r2SCAN+rVV10 gives Ba2 Ca2 O1 P2 [No. 139] (T/K = 600) a cubic forces at classical thermal displacements percent of harmonic of 22, a four phonon percent of heat carrying phonons scattering of 16 and a tunnelling percent of conductivity of 9.